r²SCAN predicts that NiPd3Se6 in #146 has a principal EFG component V_zz at the Ni site of -0.28 ×10²¹ V/m², a η_Q(Ni) of 0.17, a Ni quadrupolar coupling constant C_Q (absolute value) of 1.11 MHz and a highest Ni NQR frequency of 0.560 MHz.
HSE06 predicts that Cu2CrS4 in #111 has a high-frequency dielectric constant of 6.65, a refractive index n of 2.58, a birefringence Δn of 0.445, a sub-bandgap reflectance of 0.194 and an electronic polarizability of 21.7 Å³ per formula unit.
PBEsol gives Cd3Ga3Bi3SeS2 in #8 (remark: without LO-TO splitting) a highest phonon wavenumber at q = 0 (without LO–TO splitting) of 291 cm⁻¹.
GW (G0W0 from r2SCAN) predicts that thortveitite-type yttrium pyrosilicate has a calculated smallest direct gap of 7.64 eV, a QP renormalization factor Z_VBM of 0.80, a Z factor at the conduction band edge of 0.86, a bandgap calculated with spin–orbit coupling (SOC) of 7.64 eV and a calculated minimum direct band gap with spin-orbit coupling of 7.64 eV.
r²SCAN predicts that vanadium arsenide in #187 has a reflectivity for light of wavelength 450 nm of 45 %, a reflectivity for light of wavelength 550 nm of 55 %, a reflectivity for light of wavelength 633 nm of 49 % and a reflectivity for light of wavelength 650 nm of 49 %.
r²SCAN predicts that CuB3S4 in #12 has an E_hull (compound itself excluded from the hull) of 46 meV per atom.
r2SCAN+U gives ZnCoSi2O6 in #15 (at 300 K) a phonon thermal conductivity (κ_ph) of 5.9 W m⁻¹ K⁻¹, a κ_lat without phonon-isotope scattering of 5.9 W m⁻¹ K⁻¹, a lattice thermal conductivity of a polycrystal with 100 nm grains of 4.1 W m⁻¹ K⁻¹, a lattice contribution to the thermal diffusivity of 2.3 mm²/s, a C_V per unit volume of 2.53 MJ/(m³ K) and a C_v-weighted anharmonic phonon linewidth as % of frequency of 2.1.
derived from HSE06, and from the study of self-trapping (r2SCAN, with the carrier's self-interaction removed), with any spin-orbit correction predicts that lead(II) fluoride in #136 has a calculated energy gap, corrected for any spin-orbit coupling, minus the depth of the self-trapped hole (STH) state measured from the VBM of 1.64 eV.
r²SCAN gives SrRu2As2 in #139 an average volume per atom of 19.9 Å³/atom.
r²SCAN predicts that Zr2N in #136 has a superconducting gap parameter Δ of 0.079 meV, a λ_L of 59 nm, a ξ of 900 nm, a phonon-enhanced Sommerfeld coefficient of 4.3 mJ/(K² mol of formula units), a total density of states at E_F (spin up + spin down) of 0.43 per eV per atom and a plasma frequency ω_p of 4.0 eV.
r2SCAN+rVV10 gives β-barium hexafluorozirconate a total magnetic moment per atom of 0.00 μB/atom.
r²SCAN predicts that LaCrFe11 in #44 has an average La Bader charge of 1.36 e, an average Cr Bader charge of 0.52 e and an average Fe Bader charge of -0.17 e.